Calculated properties

[r²SCAN+rVV10] La₃TeI₇ in #156: occupied Te 5p band center relative to the valence band maximum = -0.46 eV, 5p orbital population per I atom (occupied states) = 5.3, occupied I 5p band center relative to the valence band maximum = -1.49 eV
[r²SCAN+rVV10] LiTlBaCl4 in P21/m: occupied Cl 3p band center relative to the valence band maximum = -1.34 eV
[r²SCAN+rVV10] NaHgPaCl₆ in #163: occupied Cl 3p band center relative to the valence band maximum = -2.99 eV
[r²SCAN+U+rVV10] Cu₂PuBr₆ in #14: occupied Br 4p band center relative to the valence band maximum = -2.42 eV
[r²SCAN+rVV10] Pb(SeH)I in #186: occupied Se 4p band center relative to the valence band maximum = -2.37 eV, 5p orbital population per I atom (occupied states) = 5.4, occupied I 5p band center relative to the valence band maximum = -1.60 eV
[r²SCAN+rVV10] CsInP in C2/m: occupied P 3p band center relative to the valence band maximum = -2.17 eV
[r²SCAN+rVV10] CsTl₂BiI₆ in #146: occupied Bi 6s band center relative to the valence band maximum = -10.53 eV, 6p orbital population per Bi atom (occupied states) = 2.3, 5p orbital population per I atom (occupied states) = 5.3, occupied I 5p band center relative to the valence band maximum = -1.57 eV
[r²SCAN+rVV10] Y2MnTe4 in Fd-3m: occupied Te 5p band center relative to the valence band maximum = -2.00 eV